First-principles data

Crystal	Space group	Case	Method	Remark	Result
ZrGeO4	C2221	-	PBEsol	doubtful	directionally averaged hole effective mass (harmonic mean) 2.894 m_0
CuMnIO6	P42nm	-	r²SCAN	-	cell volume per atom 11 A^3/atom
Zn3Al2S5Se	R3	-1% biaxial strain parallel to (0001)	PBEsol	-	lowest zone-center optical phonon frequency (negative if imaginary) 74.43 cm-1; ε∞ (isotropic average) 5.803; directionally averaged long-wavelength refractive index 2.409; birefringence (ne − no) 0.037
NaCu4O(PO4)2Cl	P21/c	-	r²SCAN	-	effective mass of holes in the b direction 3.5 m_0; a-axis hole mass mh,a 6.2 m_0
Pu2Pt3Si5	Ibam	-	r²SCAN	-	calculated SOC-corrected band gap 0.00 eV
MgAg2Ga	P63/mmc	-	r²SCAN	-	nearest-neighbour Ag–Ga distance 2.67 angstrom; nearest-neighbour Mg–Ag distance 2.88 angstrom
CuMoO3F2	P21/m	-	HSE06	-	calculated smallest valence-to-conduction band separation at the same k-point 4.30 eV
Ca4Cu	C2/m	-	r²SCAN	-	interband part of Im ε(ω) at a photon energy of 3 eV 2.0; interband part of Im ε(ω) at a photon energy of 5 eV 2.3
Zr2Ge	Pnma	-	r²SCAN	-	G-modulus 58 GPa; elastic modulus (E) 150 GPa
ZrTaGa	Fmmm	-	r²SCAN	-	D(EF) with spin-orbit interaction 0.42 per eV per atom
KCrO2	R-3m	at 300 K	r2SCAN+U	-	third-order force as a percentage of the second-order force for classical thermal displacements 15; four-phonon scattering as a percentage of all scattering of heat-carrying phonons 7; percent of lattice heat conduction due to interband phonon tunneling 1
Li5In4	P-3m1	-	PBEsol	-	bulk resistivity at room temperature 13 uOhm cm
strontium tin oxide	Cmcm	H_i center	HSE06	-	trap level Et − Ev (+/0) 4.09 eV; trap depth Ec − Et (+/0) 0.03 eV
SrCo3(PO4)3	Imma	at 600 K	r2SCAN+U	-	median mean free path of heat carriers 18 nm; median group velocity vg of the heat carriers 3.2 km s⁻¹; τ_median of heat-conducting phonons 3.6 ps
ZnAlCr4S8	F-43m	calculated at 300 K	r²SCAN	-	ω at 50% κph accumulation (100 nm grains) 79 cm-1; ω at 90% κph accumulation (100 nm grains) 207 cm-1
C8H20N6NiS2	P-1	-	r2SCAN+rVV10	-	Ni 3d PDOS per atom integrated over occupied states 8.7; occupied Ni 3d band center relative to the valence band maximum -1.21 eV; C 2p PDOS per atom integrated over occupied states 2.8; occupied C 2p band center relative to the valence band maximum -6.23 eV; N 2p PDOS per atom integrated over occupied states 3.4; occupied N 2p band center relative to the valence band maximum -5.39 eV